First-principles data

At the PET-OMAD-S (machine-learned potential) level, ordered Cd₀.₅Hg₀.₅S [Cm] shows a formation energy from the elements of -0.41 eV per atom.